Simulation summary

Crystal, Symmetry, Case, Method, Remark, Result
Pt5Ga3, Pmma, -, r²SCAN, -, total magnetic moment per atom 0.0 μ_B/atom
PbFCl-type NdSeF, -, at 300 K, r²SCAN, -, frequency below which phonons contribute 50% of κL in 100 nm grains 80 cm^-1; frequency below which phonons contribute 90% of κL in 100 nm grains 179 cm^-1
Fe2WCSn, P4/mmm, +2% biaxial strain in the (001) plane, LDA, -, volume 13 Å3/atom
LiNb2B6, P6/mmm, -, r2SCAN+rVV10, -, E_form -0.7 eV/atom
Pt2In3, P-3m1, "Sn substituting for In (11-fold site), 1 in 18", r2SCAN+SOC, -, average DOS within approximately ±0.4 eV of the Fermi level 0.240 states/eV per atom
digold trioxide, Fdd2, Cu at an interstitial site (Cu_i), r2SCAN with HSE06 band edges, -, transition level ε(+1/+2) measured from the VBM 0.62 eV; transition level ε(+1/+2) measured down from the CBM 1.90 eV; transition level ε(0/+1) measured from the VBM 2.27 eV; transition level ε(0/+1) measured down from the CBM 0.25 eV
Au2Cu2Sn, I4mm, -, MACE-MPA-0 (machine-learned potential), without LO-TO splitting, top zone-centre optical mode 141 cm^-1
TaW3, P4/nmm, -, optB86b-vdW, -, calculated E_gap 0.0 eV
Ag3GeF6, Pnnm, -, r²SCAN, -, E_form -1.8 eV/atom
ordered PbSe0.75Te0.25, C2/m, -, r²SCAN, -, maximum zone-centre vibrational frequency of the computational cell 134.1 cm^-1
Sr2Pb, Pnma, -, r2SCAN with spin–orbit coupling, "The undoped crystal's own electrons and holes change the coefficient by 10 μV/K or more up to 10¹⁹ per cm³ at 600 K and up to 10²⁰ at 900 K, and the second set's often at heavier doping and lower temperature too. Those values, of which some even have their sign reversed, hang on the gap, and on giving electrons and holes the same relaxation time. r2SCAN usually makes a gap too narrow. HSE06 gives these bands a gap of 0.12 eV", intrinsic σ/τ at 600 K 0.22 ×10¹⁸ per Ω m s; intrinsic σ/τ at 900 K 1.1 ×10¹⁸ per Ω m s
K2NiRh2O6, C2/m, -, r2SCAN+U, -, electron DOS effective mass 7.0 m0; conduction band effective density of states Nc at 300 K 4.6e+20 per cm³; energy separation to the next conduction band of the same spin 0.14 eV; energy of the opposite-spin conduction band minimum above the CBM 1.97 eV; effective mass (holes) 3.6 m0; valence-band density-of-states effective mass 4.4 m0